La₂Cu₇In₃ [P2/m, no. 10] / DFT-r2SCAN / states at the Fermi level per eV per atom of its element (La 5d): 0.93 / states at the Fermi level per eV per atom of its element (La 4f): 0.10 / states at the Fermi level per eV per atom of its element (Cu 3d): 0.11 / states at the Fermi level per eV per atom of its element (In 5s): 0.040 / states at the Fermi level per eV per atom of its element (In 5p): 0.56
Y₂ScRhGa₃Si₂ [Amm2, no. 38] / DFT-r2SCAN / states at the Fermi level per eV per atom of its element (Y 4d): 0.38 / states at the Fermi level per eV per atom of its element (Sc 3d): 0.50 / states at the Fermi level per eV per atom of its element (Rh 4d): 0.21 / states at the Fermi level per eV per atom of its element (Ga 4s): 0.010 / states at the Fermi level per eV per atom of its element (Ga 4p): 0.13 / states at the Fermi level per eV per atom of its element (Si 3p): 0.074